Computed values

With r2SCAN+rVV10, we obtain for C$_{9}$H$_{10}$Br$_{3}$NO in P$\bar{1}$ a ⟨q$_{Bader}$⟩(C) of 0.16 e, a ⟨q$_{Bader}$⟩(H) of 0.10 e, a ⟨q$_{Bader}$⟩(O) of -1.20 e, a ⟨q$_{Bader}$⟩(N) of -1.01 e and a ⟨q$_{Bader}$⟩(Br) of -0.09 e. With r2SCAN+U+rVV10, we obtain for Cu(AsF$_{6}$)$_{2}$ in P$\bar{1}$ a formation energy relative to the convex hull of 0.0 meV per atom and a ρ$_{calc}$ of 4.19 g cm⁻³.